Simulation summary

Sr2CuAu3Sb4 [P-4m2]
functional: r2SCAN+rVV10
convex hull distance ΔE_hull: 78 meV/atom
cohesive energy of the solid: 3.60 eV/atom
Fermi-level density of states: 0.29 per eV per atom
unrenormalised electronic heat capacity coefficient: 6.8 mJ/(mol K²)
calculated density: 8.85 g/cm^3
formation energy E_f calculated with spin–orbit coupling (SOC): -0.544 eV/atom

scandium palladium germanide Sc2PdGe2 [C2/m, No. 12]
functional: DFT (r2SCAN)
convex hull distance ΔE_hull: 24 meV/atom
cohesive energy of the solid: 4.90 eV/atom
Fermi-level density of states: 0.49 per eV per atom
unrenormalised electronic heat capacity coefficient: 5.80 mJ/(mol K²)
calculated density: 6.25 g/cm^3